crystal	symmetry	system	theory	remark	result
monoclinic K1 Rb1 S1 Si1 Te2	C2/m, monoclinic	-	r2SCAN+rVV10	-	energy above hull 17 meV/atom; cohesive energy 3.40 eV/atom; density 3.44 g/cm³; formation energy with spin-orbit coupling -0.955 eV/atom
monoclinic Er1 Na1 O6 Si2	C2/c, monoclinic	-	r2SCAN meta-GGA	-	energy of formation -3.18 eV per atom
tetragonal Au1 Pd6 Ta1	P4/mmm, tetragonal	-	r2SCAN meta-GGA	-	plasma frequency 4.56 eV; rms Fermi velocity 5.33 ×10⁵ m/s; resistivity times mean free path 14.2 ×10⁻¹⁶ Ω m²; lowest plasma frequency 3.56 eV; highest plasma frequency 4.99 eV; resistivity times mean free path along best axis 12.3 ×10⁻¹⁶ Ω m²
trigonal Ag2 S6 Sc2 Zr1	P$\bar{3}$1m, trigonal	-	r2SCAN meta-GGA	-	rms displacement along one axis at 0 K (Ag) 0.058 Å; rms displacement along one axis at 0 K (Sc) 0.047 Å; rms displacement along one axis at 0 K (Zr) 0.041 Å; rms displacement along one axis at 0 K (S) 0.051 Å
La0.5Bi0.5InO3/PbZrO3 on La0.5Bi0.5InO3(001)	-	-	a dielectric-dependent hybrid + spin-orbit coupling	-	hole barrier from the first layer into the second -0.188 eV; calculated first layer's gap 3.988 eV; calculated second layer's gap 3.627 eV
Au2SbO3	P-31m	-	r2SCAN+rVV10	-	volume 15.0 Å³ per atom
monoclinic wolframite-type CuWO$_4$	-	+3% biaxial strain in the (010) plane, other dimensions held	PET-OMat-S (machine-learned potential)	not the ground state	lowest optical phonon at the zone centre (negative if imaginary) 69.87 cm⁻¹
GeV4Se4S4	F-43m	-	r2SCAN + spin-orbit coupling	-	orbital moments (spins along a, V) -0.021 μB; orbital moments (spins along b, V) -0.029 μB
K2TeCl4	I4/mmm	-	r2SCAN+rVV10	-	calculated least direct gap 2.35 eV; calculated band gap with spin-orbit coupling 2.21 eV
monoclinic Ni2 Sc4 Sn5	P2/m, monoclinic	-	r2SCAN meta-GGA	-	width of hyperbolic range 0.00 eV; mean interband ε2 from 800 to 2500 nm 41
monoclinic Pt1 S1 Se5 Sn1 Zr1	Cm, monoclinic	-	MACE-MPA-0 (machine-learned potential)	doubtful: it includes the strain energy of another functional's geometry	energy of mixing from ZrSnPtS6 and ZrSnPtSe6 in the Cm structure 5.168 meV/atom
chalcopyrite CdSiAs2	I-42d	-	HSE06 hybrid DFT	-	least vertical distance from the electrons' band to the next, near its edge, in HSE06, up to 5 eV 0.22 eV
monoclinic Co3 Cr1 P4 (10$\bar{1}$)	Pm, monoclinic	P termination above CrCoP	r2SCAN meta-GGA	-	work function 4.98 eV
TiO2-II	Pbcn	Na substituting for Ti, 1 in 8	DFT (PBEsol)	-	net spin moment of the cell 3 μB; largest spin moment on one atom 0.561 μB
hexagonal Mo1 P2 Pd1	P6$_3$/mmc, hexagonal	-	r2SCAN meta-GGA	-	lattice constant a 3.424 Å; lattice constant c 11.88 Å
hexagonal Ag1 As1 Ba1	P6$_3$/mmc, hexagonal	germanium at the arsenic position (GeAs), in the growth that favours it most	r2SCAN+rVV10 with HSE06 band edges	-	formation energy with Fermi level in mid gap 0.07 eV